Computed values

With DFT-r2SCAN, we obtain for Th3AsN3 (space group #148) a bulk modulus of 105 GPa. Calculations on SrMg3Ir (space group #129) with DFT-r2SCAN yield a resistivity times mean free path along worst axis of 19.2 ×10⁻¹⁶ Ω m². With DFT-r2SCAN, we obtain for KNaLaTaO5 (space group #129) an energy above hull of 0.0 meV/atom, a cohesive energy of 6.11 eV/atom, a density of 5.51 g/cm³ and a formation energy with spin-orbit coupling of -2.995 eV/atom. With r2SCAN+rVV10, we obtain for SrTe3S6 (space group #36) (remark: has imaginary modes) a most imaginary phonon frequency of -24 cm-1, a highest phonon frequency of 355 cm-1 and a highest longitudinal phonon frequency at gamma of 355 cm-1. With r2SCAN with HSE06 band edges, we obtain for O_Te in osmium ditelluride (space group #58) (remark: further charges may be stable) a zero phonon line (hole capture at charge -1) of 0.94 eV, a relaxation energy (hole capture at charge -1) of 0.47 eV, a mean phonon energy (hole capture at charge -1) of 11 meV, a lower bound on the Huang Rhys factor (hole capture at charge -1) of 44.5, a classical barrier to nonradiative capture (hole capture at charge -1) of 0.11 eV and an emission peak if radiative (hole capture at charge -1) of 0.46 eV. Calculations on amorphous Fe53P20Cr18Zr9 with DFT-r2SCAN (remark: a learned potential made the glass) yield a harmonic heat capacity (500 K) of 0.452 J/(g K) and a harmonic heat capacity (600 K) of 0.456 J/(g K). Calculations on MgAl2Te4 (space group #82) with HSEsol yield an electronic permittivity of 6.37, a lowest optical vibration at Γ of 59 cm⁻¹ and a highest vibration at Γ, with the longitudinal shift of 351 cm⁻¹. With DFT-r2SCAN, we obtain for ReAlGe (space group #107) (remark: without LO-TO splitting) a top optical phonon of 397 cm⁻¹. Calculations on AgAu5Sn (space group #15) with DFT-r2SCAN yield a states at the Fermi level of 0.25 per eV per atom. Calculations on Rb4YI7 (space group #12) with r2SCAN+rVV10 yield a computed band gap of 3.13 eV. Calculations on Y2PdZnO6 (space group #148) with MACE-MPA-0+D3(BJ) (machine-learned potential) yield a lowest optical phonon at the zone centre (negative if imaginary) of 73.92 cm⁻¹. With r2SCAN+rVV10, we obtain for ZnWO4 (110) [P2/c] grown on GeO2 (10-11) [P3_121] a shortest distance across of 1.74 Å.